Calculated properties

Formula	Space group	Method	Remark	Result
Sn5S2Se3	I4/mmm	HSE06	-	unit-cell volume (20 atoms) 523.4 Å³
scandium gold oxide (ScAu3O6)	P-1	MACE-MPA-0+D3(BJ) (machine-learned potential)	doubtful	unit-cell volume 138.9 Å³; number of atoms in the cell 10; volume per atom 13.89 Å³
Cd5Mg2STe6	R3m	B3LYP+SOC	-	unit-cell volume (hexagonal axes) 1461 Å³; number of atoms in the cell 42
L21 FeCo2Si	-	rVV10	-	unit-cell volume 179.7 Å³; number of atoms in the cell 16
barium hafnium titanium nitride (Ba2HfTiN4)	P4mm	HSE06	-	unit-cell volume (8 atoms) 134.7 Å³
yttrium copper nickel sulfide (YCuNiS4)	Cm	r2SCAN+rVV10	-	unit-cell volume (28 atoms) 509.0 Å³
strontium scandium uranium sulfide (Sr2ScUS6)	P21/c	r²SCAN	-	unit-cell volume (20 atoms) 491.8 Å³
B1 lithium fluoride	-	HSE06	-	unit-cell volume 64.48 Å³; number of atoms in the cell 8
Rh-Cu-Ag compound RhCuAg3	Cm	r²SCAN	-	unit-cell volume 154.1 Å³; number of formula units Z 2; volume per atom 15.41 Å³
RbBr2F	P4/mmm	PBEsol	-	unit-cell volume 117.2 Å³; number of formula units Z 1
MoTaCN	R3m	PET-OMAD-S (machine-learned potential)	-	unit-cell volume (hexagonal axes, 12 atoms) 126.5 Å³; volume per atom 10.54 Å³
HfNb2NiSi4	Pm	MACE-MPA-0 (machine-learned potential)	-	unit-cell volume (Z = 1) 119.8 Å³
Rb5PBr2	P4/mmm	PET-MAD-S 1.6+D3(BJ) (machine-learned potential)	-	unit-cell volume 402.9 Å³; number of atoms in the cell 8; volume per atom 50.37 Å³
beta-chromium(II) diphosphate	-	r2SCAN+U+rVV10	-	unit-cell volume (Z = 2) 254.1 Å³
Sr-Ca-Hg-Bi compound SrCaHg4Bi4	P2/m	PBEsol	-	unit-cell volume 276.4 Å³; number of atoms in the cell 10
copper oxide (Cu4O3)	I41/amd	r2SCAN+rVV10	-	unit-cell volume 327.3 Å³; number of atoms in the cell 28
monoclinic perovskite bismuth manganite	C2/c	r2SCAN+U	-	unit-cell volume (40 atoms) 492.8 Å³
Li4MgCdCo2N4	Pm	HSE06	not the ground state	unit-cell volume 124.3 Å³; number of formula units Z 1
Nb-W compound Nb2W3	R-3m	PET-OMAD-S (machine-learned potential)	-	unit-cell volume (hexagonal axes) 245.1 Å³; number of atoms in the cell 15; volume per atom 16.34 Å³
barium lead oxide (Ba2Pb3O8)	C2/m	r²SCAN	-	unit-cell volume (26 atoms) 461.8 Å³
Ti-Rh-Co-Ir compound Ti3RhCo2Ir6	P2/m	PET-OMat-S (machine-learned potential)	-	unit-cell volume 166.6 Å³; number of formula units Z 1
NbLu2PO8	P-42m	HSE06	-	unit-cell volume 134.9 Å³; number of atoms in the cell 12; volume per atom 11.24 Å³
strontium silver antimonide (Sr2AgSb)	Fm-3m	r²SCAN	-	unit-cell volume 501.2 Å³; number of atoms in the cell 16; volume per atom 31.32 Å³
chromium titanium oxide (CrTiO5)	Cc	r²SCAN	-	unit-cell volume (28 atoms) 376.9 Å³